DFT results

Q: What does derived from VASP (r2SCAN) and from the RPA on formation and cohesion (on r2SCAN's orbitals) give for tetragonal KN<sub>3</sub> (space group I4/mcm, #140)?
A: The random-phase approximation energy of formation relative to the DFT value is 0.18 eV per atom.